First-principles data

Crystal  Symmetry  System  Method  Result
SbNbS4  P-6m2  W substituting for Nb, 8.33% W  PBE+D3(BJ)  a-axis length 3.411 angstrom; cell parameter along the c axis 12.04 angstrom; mean dopant–neighbour distance over the 6 closest atoms 2.443 angstrom; change in average atomic volume -0.093 %
Ti$_4$GeC$_3$  P$\bar{4}$3m, no. 215  germanium-site phosphorus, 1 out of 4  PBE  a-axis length 4.965 angstrom; mean dopant–neighbour distance over the 4 closest atoms 2.373 angstrom; change in average atomic volume -0.761 %